Calculated properties

| Crystal | Symmetry | Functional | Result |
|---|---|---|---|
| In2Ga2Al2AsSb5 | P1 | hybrid DFT (HSE06) | volume of the conventional unit cell (Z = 1) 357.6 Å³ |
| NbW2C2N | Amm2 | PET-OMat-S (machine-learned potential) | cell volume 129.5 Å³; number of formula units Z 2 |
| Ta3NbC4 | Fmm2 | hybrid DFT (HSE06) | unit-cell volume 365.1 Å³; number of atoms in the cell 32 |
| TaTiHf4Nb2Si8 | Cmmm | DFT-PBE | volume of the conventional unit cell (32 atoms) 530.4 Å³ |
| KSnS3 | P-1 | DFT (r2SCAN) | volume of the unit cell 279.6 Å³; number of atoms in the cell 10; volume per atom 27.96 Å³ |
| CdO | I4/m | PET-OMAD-S (machine-learned potential) | unit cell volume (Z = 8) 306.9 Å³ |
| Sr2FeAlO5 | Ima2 | r2SCAN+U | volume of the unit cell (36 atoms) 472.3 Å³; volume per atom 13.12 Å³ |
| UAsN | P4/nmm | DFT-PBEsol | conventional cell volume 103.9 Å³; number of formula units Z 2 |